| compound | space group | functional | result |
|---|---|---|---|
| Sc2ZrO | Cmmm | r2SCAN | average Bader charge of Sc 0.94 e; average Bader charge of Zr -0.39 e; average Bader charge of O -1.48 e |
| C14H13NO5 | #2 | r2SCAN+rVV10 | average Bader charge of C 0.43 e; average Bader charge of H 0.08 e; average Bader charge of O -1.17 e; average Bader charge of N -1.28 e |
| MgIr7 | #225 | r2SCAN | average Bader charge of Mg 1.66 e; average Bader charge of Ir -0.24 e |
| La5Sb2 | C2/c | r2SCAN+rVV10 | average Bader charge of La 0.74 e; average Bader charge of Sb -1.85 e |
| RbKNa2I4 | #10 | r2SCAN+rVV10 | average Bader charge of Rb 0.81 e; average Bader charge of K 0.83 e; average Bader charge of Na 0.87 e; average Bader charge of I -0.84 e |
| In6GaBi4 | #187 | r2SCAN+rVV10 | average Bader charge of In 0.14 e; average Bader charge of Ga -0.05 e; average Bader charge of Bi -0.19 e |
| KLa2RuO6 | #14 | r2SCAN | average Bader charge of K 0.81 e; average Bader charge of La 2.16 e; average Bader charge of Ru 2.12 e; average Bader charge of O -1.21 e |
| Pt5Sn2 | #123 | r2SCAN | average Bader charge of Pt -0.47 e; average Bader charge of Sn 1.17 e |